Formula, Space group, Case, Method, Work function [eV], experimental value
Hf2Ge, "P-62m, hexagonal", (10-10) facet, r²SCAN, 3.92, -
ScMgAu2Zn2, "P-3m1, trigonal", "(0001) facet, terminated by a half-occupied layer of Mg, with AuZn beneath", r²SCAN, 3.30, -
Nb7Ru, "I4/mmm, tetragonal", "(100) facet, 11.4 Å thick layer", HSE12s, 4.51, -
Sr4Ti4O11, "Amm2, orthorhombic", "(011) facet, terminated by a half-occupied layer of O, with O and Sr2Ti2O2 beneath", r²SCAN, 3.37, -
tetragonal Ta5Si3, -, (321) facet, r²SCAN, 4.27, -
RbAg2Au3, Cmmm, (131) surface, r²SCAN, 3.50, -
ZnMoF6, "R-3, rhombohedral", "(11-20) facet, 7.8 Å thick layer", r²SCAN, 6.08, -
RuAl2, "Fddd, orthorhombic", "(001) facet, 4.4 Å thick layer", LDA, 4.57, -
hexagonal Ti5Si3, -, "(10-11) facet, terminated by 2 Ti, with Si beneath", r²SCAN, 3.51, Ti5Si3 (P63/mcm): work function 3.71 eV
W2IrRh, -, "(110)-oriented film, thickness ≈ 8 Å, Ni substituted for the outermost Rh", HSEsol, 4.67, -
U2PdGa3, P63/mmc, (21-30) surface, r²SCAN, 3.60, -
DyRhIn5, "P4/mmm, tetragonal", "(001) facet, DyIn-terminated, with 2 In beneath", r²SCAN, 3.59, -
Sc5Rh4Sn, "P4/mmm, tetragonal", "(110) facet, 8.9 Å thick layer", r2SCAN+D3(BJ), 3.89, -
MgPd4Cu3, "P4/mmm, tetragonal", "(101) facet, terminated by a half-occupied layer of Pd, with 2 Cu, 2 Pd and MgCu beneath", r²SCAN, 4.67, -
NiRh4Al3, "P4/mmm, tetragonal", "(101) facet, terminated by a half-occupied layer of Rh, with NiAl beneath", r²SCAN, 4.54, -
Hf3InB, "Pm-3m, cubic", "(100) facet, Hf2B-terminated, with HfIn beneath", r²SCAN, 4.39, -
TiAl3-type TaGa3, -, (101) facet, r²SCAN, 4.35, -
ScMn2Pt9, P4/mmm, (113) surface, r²SCAN, 4.99, -
In4SbSe3, "I4/mmm, tetragonal", "(100) facet, 14.7 Å thick layer", LDA, 4.47, -
ScFeOs2Al2, P-3m1, (10-12) surface, r²SCAN, 4.00, -
Mg2Sc2Ag3, "R-3m, rhombohedral", "(0001) facet, 21.3 Å thick layer", r²SCAN, 3.68, -
W3Al, "Pm-3n, cubic", "(100) facet, W-terminated, with W2Al beneath", r²SCAN, 4.21, -
BaSrGa3, "Cmcm, orthorhombic", "(010) facet, Ba-terminated, with Ga beneath", r²SCAN, 2.11, -
TiRuP, P-62m, "(10-10) surface, ending in Ru over P", r²SCAN, 4.13, -
Zr4AgZn, "P4/mmm, tetragonal", "(110) facet, 6.9 Å thick layer", GGA-PBEsol, 4.06, -
VN, "P63/mmc, hexagonal", (10-11) facet, r²SCAN, 4.67, VN (Fm-3m): work function 3.56 eV
PtTlPb, "P4/nmm, tetragonal", (100) facet, r2SCAN+rVV10, 4.18, -
SrAg2In5, "Immm, orthorhombic", "(100) facet, 11.0 Å thick layer", HSE, 3.95, -
YNi2Cu, "R-3m, rhombohedral", "(11-20) facet, 4.0 Å thick layer", GGA-PBEsol, 4.33, -
U2N2Se, "P-3m1, trigonal", "(01-11) facet, N-terminated, with U beneath", r²SCAN, 3.65, -
VNiSi, Pnma, (112) surface, r²SCAN, 4.73, -
Sc2AuGa3, "P3m1, trigonal", "(11-20) facet, 10.8 Å thick layer", r2SCAN+SOC, 4.33, -